Calculated properties

Q: What does PBEsol give for indium copper iron sulfide (InCuFe2S4) [I-42m] (+1.5% equibiaxial strain in (001))?
A: The DOS near E_F (about ±0.2 eV) is 0.835 states/eV per atom, the largest single-site spin moment (m_max) is 2.711 Bohr magnetons, the ΔE vs. the undeformed cell is 1.496 meV/atom and the mean in-plane stress σ_∥ (positive = tensile) is 1.009 GPa.

Q: What does PBEsol give for GaAl3P2Bi2 [R3m]?
A: The heat of formation is -0.08 eV per atom.

Task: estimate the r²SCAN+rVV10 result for MgCl2·2H2O [C2/m].
Answer: specific heat at constant volume at 298 K 1.10 J/(g K)

Task: estimate the PBEsol result for cesium manganese arsenide (CsMnAs) [P4/nmm] (remark: doubtful: the cell's symmetry or starting geometry may have kept it from a lower structure).
Answer: length of lattice vector a 4.091 angstrom and c 12.44 angstrom

Task: estimate the r2SCAN result for scandium nickel copper boride (ScNi3CuB) [P6/mmm].
Answer: nearest-neighbour Ni–B distance 1.98 angstrom, nearest-neighbour Ni–Cu distance 2.45 angstrom, nearest-neighbour Sc–Ni distance 2.81 angstrom and nearest-neighbour Sc–Cu distance 2.82 angstrom

Task: estimate the r2SCAN result for barium rhodium ruthenium oxide (BaRhRuO6) [P312] (300 K).
Answer: median heat-carrier MFP 14 nm, median heat-carrier speed 2.6 km/s and median relaxation time of heat-carrying phonons 7.0 ps

Q: What does r²SCAN+rVV10 with HSE06 band edges give for lithium niobate (11-20) covered by hexagonal niobium nitride (10-10) (remark: this method failed a lab check: a barrier's change between two metals on one substrate)?
A: The n-type Schottky barrier height is 1.71 eV and the p-type Schottky barrier height is 3.33 eV.

Q: What does r²SCAN+rVV10 give for antiferroelectric NH4H2PO4?
A: The energy offset between the first and second valence bands is 0.00 eV.

Q: What does r²SCAN+rVV10 give for the (001) surface of AlPS4 [P-42c] (ending in 2 S over AlP, from the bulk band edges)?
A: The conduction band minimum below the vacuum level is 3.50 eV.

Q: What does r2SCAN give for Ti6VNi5 intermetallic [P2/m]?
A: The total magnetic moment per atom is 0.05 Bohr magnetons per atom.

Q: What does r2SCAN give for CuGaAl4 intermetallic [I41/amd] (remark: metallic, and in good metals electrons carry most of the heat)?
A: The Pugh's ductility index (B/G) is 2.09, the v_l is 6.04 km/s, the transverse elastic wave velocity v_t is 3.26 km/s, the mean sound speed is 3.64 km/s, the Debye temperature is 422 K and the minimum lattice thermal conductivity is 1.1 W/(m·K).

Task: estimate the r²SCAN+rVV10 result for ReBr2Cl2 [C2/m].
Answer: E(VB) − E(VB−1) in the spin channel of the valence-band maximum 0.00 eV

Task: estimate the r2SCAN result for Sc4Cu2AgGa intermetallic [R-3m].
Answer: imaginary dielectric function ε_2 (interband only) at 0.5 eV 36, imaginary dielectric function ε_2 (interband only) at 0.75 eV 14, imaginary dielectric function ε_2 (interband only) at 1 eV 9.9, imaginary dielectric function ε_2 (interband only) at 1.25 eV 10, imaginary dielectric function ε_2 (interband only) at 1.5 eV 11 and imaginary dielectric function ε_2 (interband only) at 2 eV 11

Task: estimate the r2SCAN result for a self-trapped hole (STH) in zinc beryllium oxide (Zn3BeO4) [Pmn21] (remark: no self-trapped carrier was found).
Answer: self-trapping energy E_ST 0.00 eV

Task: estimate the PBEsol+DMFT result for Fe4CoAl2 intermetallic [R-3m].
Answer: largest local d moment surviving at long times in the paramagnet 1.844 Bohr magnetons and largest instantaneous d-electron local moment 2.345 Bohr magnetons

Q: What does r2SCAN give for Mg3In2Sn2 intermetallic [C2/m]?
A: The Drude plasma frequency is 5.00 eV, the √⟨v_F²⟩ is 8.90 ×10⁵ m/s, the ρ·λ is 18.5 ×10⁻¹⁶ Ω m², the lowest free-carrier plasma energy is 4.17 eV, the largest principal value of ω_p is 5.55 eV and the product of bulk resistivity and mean free path (ρ_0λ) along the optimal axis is 15.7 ×10⁻¹⁶ Ω m².

Task: estimate the r²SCAN+rVV10 result for PdMo(NH3)4O4 [I41/amd].
Answer: electron occupation of the 2p subshell per nitrogen atom 4.3, N 2p-band center vs. VBM (occupied states) -5.59 eV, electron occupation of the 1s subshell per hydrogen atom 0.4 and H 1s-band center vs. VBM (occupied states) -6.78 eV

Q: What does HSE06 give for KBiSn2F8 [P2/m]?
A: The calculated direct gap E_g^dir is 4.05 eV, the calculated band gap including spin-orbit coupling is 3.30 eV and the calculated minimum vertical band gap in the presence of SOC is 3.30 eV.

Task: estimate the r²SCAN+rVV10 result for aluminum fluoride (11-20) deposited on gold(110) (remark: an idealized interface; this method failed its lab check).
Answer: inverse areal capacitance of the interface with ions held fixed 5.2 m²/F and clamped-ion EOT penalty 1.8 angstrom

Q: What does r²SCAN+U shifted to the HSE06 gap give for zinc nickel oxide (Zn2Ni11O13) [Immm]?
A: The refractive index for 589 nm light polarised parallel to the a-axis is 2.23, the refractive index for 589 nm light polarised parallel to the b-axis is 2.24 and the refractive index along the c axis at 589 nm is 2.24.

Task: estimate the r2SCAN result for BaGa2SiS6 [P1] (remark: signs depend on the cell's orientation).
Answer: electronic EO coefficient r33^el -1.28 pm/V, electronic EO coefficient r11^el -1.88 pm/V, electronic EO coefficient r43^el 1.46 pm/V, electronic EO coefficient r21^el 1.09 pm/V, electronic EO coefficient r32^el 1.45 pm/V and electronic EO coefficient r62^el 1.12 pm/V

Task: estimate the r²SCAN + SOC result for Fr5AgSb2 [R-3m].
Answer: spin-splitting energy ΔE (VB) 0.00 meV, spin-splitting parameter α of the valence band 0.00 eV Å, SOC-induced conduction-band spin splitting 0.00 meV and spin-splitting strength α in the conduction band 0.00 eV Å

Q: What does r²SCAN+rVV10 give for AcSbS3 [P21/c]?
A: The heat of formation is -1.49 eV per atom.

Task: estimate the PET-OMAD-S (machine-learned potential) result for MgHf2Ir intermetallic [Fm-3m].
Answer: frequency of the lowest Γ-point optical mode (negative values denote imaginary frequencies) 67.74 cm-1

Q: What does r²SCAN + SOC give for holes in triclinic disilver dimolybdate?
A: The maximum S²σ/τ at room temperature is 7.4 ×10¹⁰ W/(m K² s), the maximum S²σ/τ at 600 K is 12 ×10¹⁰ W/(m K² s) and the maximum S²σ/τ at 900 K is 15 ×10¹⁰ W/(m K² s).

Task: estimate the r2SCAN result for La2Rh3ZnAs4 [P-4m2].
Answer: principal EFG component V_zz at the La site -2.09 ×10²¹ V/m², EFG asymmetry parameter η at the La site 0.11, absolute value of eQV_zz/h at the lanthanum nucleus 10.4 MHz, max. NQR freq. (La) 2.23 MHz, principal EFG component V_zz at the Zn site -0.88 ×10²¹ V/m² and EFG asymmetry parameter η at the Zn site 0.00

Task: estimate the r2SCAN result for chopinite Mg3(PO4)2 [P21/c].
Answer: electron occupation of the 3p subshell per phosphorus atom 1.0, P 3p-band center vs. VBM (occupied states) -4.90 eV, electron occupation of the 2p subshell per oxygen atom 5.2 and O 2p-band center vs. VBM (occupied states) -2.61 eV

Q: What does r²SCAN+rVV10 give for Cs5CoO2Te [P4/mmm]?
A: The abs(m_spin) on Co (SOC) is 1.70 Bohr magnetons and the abs(m_spin) on O (SOC) is 0.16 Bohr magnetons.

Q: What does r²SCAN with HSE06 band edges give for H_i in silver scandium sulfide (AgScS2) [P-3m1] (at the chemical potential limit most favorable to the defect)?
A: The charge-state +1 formation energy (E_F at the VB maximum) is 0.67 eV and the charge-state -1 formation energy (E_F at the VB maximum) is 3.38 eV.

Task: estimate the r²SCAN+rVV10 result for indium scandium nitride (InScN2) [P3m1].
Answer: heat of formation -1.07 eV per atom

Q: What does r2SCAN give for thallium tungsten oxide (Tl2W2O7) [P21/c]?
A: The hull distance is 0.0 meV/atom, the cohesive energy per atom is 5.63 eV per atom, the volumetric mass density is 8.71 g/cc and the DFT+SOC formation energy is -1.954 eV per atom.

Task: estimate the r²SCAN+rVV10 result for delafossite TlYbSe2.
Answer: C11 79.7 GPa, C12 22.5 GPa, C13 31.0 GPa, C33 70.7 GPa, C44 27.1 GPa and C14 11.3 GPa